Crystal  Space group  Theory  Result
Ga3Te4  P-43m  r2SCAN+rVV10  volume of the conventional unit cell (Z = 1) 217.2 Å³
Nb2Mo  Cmcm  DFT-PBEsol  volume of the conventional unit cell (12 atoms) 200.2 Å³
HfTaNbN3  P21/m  PET-OMat-S (machine-learned potential)  volume of the conventional unit cell 134.9 Å³; number of atoms in the cell 12
CsCuI₃  P6₃/mmc, no. 194  DFT-PBEsol  volume of the conventional unit cell 348.4 Å³; number of atoms in the cell 10